Crystal  Space group  System  Theory  Remark  Result
LuO  P6₃/mmc  at the lattice parameters of ScO  r2SCAN  -  electronic density of states near the Fermi level (within about 0.2 eV) 0.253 states/eV per atom; direction-averaged ω_p 5.244 eV; ħω_p,ab 3.494 eV; intraband plasma frequency ω_p (E ∥ c) 7.622 eV; direction-averaged ρλ 12.69 10⁻¹⁶ Ω m²; ρ_0λ within the basal plane 28.70 10⁻¹⁶ Ω m²
LaCoC2  Amm2  -  r2SCAN  -  electronic density of states near the Fermi level (within about 0.2 eV) 0.332 states/eV per atom; mean Fermi speed 1.929 10⁵ m/s
CuAu₃(111) (Pm3̄m)/BaPdS₂(110) (Cmcm)  -  -  r2SCAN+rVV10 with HSE06 band edges  this method failed a lab check: a barrier's change between two metals on one substrate  φ_Bn 0.35 eV; φ_Bp 0.85 eV
NbRh/germanium(110) interface  -  -  r2SCAN  -  interface energy E_int 0.34 J/m2
Mg₂SrN₂  P3̄m1  p-type conduction  HSE06+SOC  -  maximum PF/τ at 300 K 27 ×10¹⁰ W/(m K² s); maximum PF/τ at 600 K 74 ×10¹⁰ W/(m K² s); maximum PF/τ at 900 K 110 ×10¹⁰ W/(m K² s)
FeCo3B4  Pm  -  r2SCAN  -  D(E_F) 0.27 per eV per atom
Fe2Zn  P-3m1  -  r2SCAN  -  D(E_F) 0.53 per eV per atom
MoNbO₄  I4₁md  -  r2SCAN+U  -  crystallographic density D_x 5.82 g cm⁻³; energy relative to competing phases -43 meV/atom
Pb₃LiNa₃O₈  R3̄m  -  r2SCAN shifted to the HSE06 gap  -  calculated excess of the optical onset over the energy gap 0.49 eV; direct optical absorption onset E_onset at 10 μm⁻¹ 3.52 eV; α_dir(589 nm) 0.00 per μm; ideal solar cell efficiency for a 0.5 μm thick absorber with direct absorption only 8.5 %
lanthanum oxide (110) (Ia3̄) with a strontium titanate (110) (Pm3̄m) overlayer  -  -  r2SCAN+rVV10  -  work of separation W_sep 1.80 J/m2; closest atomic contact across the interface 1.89 Å; interface dipole 1.70 eV
La3InO3  C2/m  -  r2SCAN  -  elastic stiffness C46 1.1 GPa
InBiSe  Pnma  -  r2SCAN+rVV10  -  5p-projected electron count per In site in the occupied bands 1.6; 4p-projected electron count per Se site in the occupied bands 4.5; band center ε_4p − E_VBM of occupied Se states -2.84 eV
Bi₂Sr₂O₇  Imma  (010) biaxial strain, ε_∥ = +1%, ε_⊥ = 0  M08-SO  -  calculated lowest direct bandgap 4.127 eV
V1.5Ga0.5O3  C2/c  random alloy  r2SCAN+U  -  average sphere-integrated spin moment magnitude per V atom 1.47 μ_B
GaBa₂  I4/mcm  -  PBEsol  -  V/N 40.9 Å^3/atom
Ni₇Zr₃P₄  C2/m  -  r2SCAN  -  lightness (L*) 76; CIE 1976 a* coordinate 1; CIE b* 3; CIELAB chroma C* 3